| crystal | symmetry | functional | electrons per atom (filled shells, Y 4d) | band centre from the Fermi level (filled shells, Y 4d) [eV] | electrons per atom (filled shells, Sb 5s) | band centre from the Fermi level (filled shells, Sb 5s) [eV] | electrons per atom (filled shells, Sb 5p) | band centre from the Fermi level (filled shells, Sb 5p) [eV] |
|---|---|---|---|---|---|---|---|---|
| yttrium magnesium antimonide (YMgSb) | I4/mmm, No. 139 | r2SCAN+rVV10 | 2.4 | -2.45 | 1.6 | -10.43 | 4.2 | -3.63 |